Computed values

| Formula | Symmetry | Theory | Result |
|---|---|---|---|
| rhombohedral RbBrO3 | R3m, rhombohedral | r²SCAN | powder d_eff 1.98 pm/V; maximum SHG coefficient d for parallel pump and harmonic polarizations 2.56 pm/V; nonlinear optical Miller delta δM 0.380 pm/V |
| orthorhombic InCl | Cmcm, orthorhombic | r2SCAN+rVV10 | powder d_eff 0.00 pm/V; maximum SHG coefficient d for parallel pump and harmonic polarizations 0.00 pm/V |
| orthorhombic MgZn2S3 | Cmc21, orthorhombic | r²SCAN | powder d_eff 3.04 pm/V; maximum SHG coefficient d for parallel pump and harmonic polarizations 6.11 pm/V; nonlinear optical Miller delta δM 0.057 pm/V |
| orthorhombic CaTi2O2(PO4)2 | Fdd2, orthorhombic | r²SCAN | powder d_eff 8.29 pm/V; maximum SHG coefficient d for parallel pump and harmonic polarizations 13.2 pm/V; nonlinear optical Miller delta δM 0.361 pm/V |
| SrSn3S4 | Pm | r²SCAN | powder d_eff 30.0 pm/V; maximum SHG coefficient d for parallel pump and harmonic polarizations 43.3 pm/V; nonlinear optical Miller delta δM 0.030 pm/V |
| hexagonal LiTl3Mo2O8 | P63mc, hexagonal | r²SCAN | powder d_eff 1.75 pm/V; maximum SHG coefficient d for parallel pump and harmonic polarizations 2.06 pm/V; nonlinear optical Miller delta δM 0.068 pm/V |
| monoclinic Ag3PdF7 | Cm, monoclinic | r²SCAN | powder d_eff 86.0 pm/V; maximum SHG coefficient d for parallel pump and harmonic polarizations 188 pm/V; nonlinear optical Miller delta δM 0.572 pm/V |
| monoclinic La2O2(SeO3) | Pc, monoclinic | r²SCAN | powder d_eff 0.67 pm/V; maximum SHG coefficient d for parallel pump and harmonic polarizations 0.94 pm/V; nonlinear optical Miller delta δM 0.035 pm/V |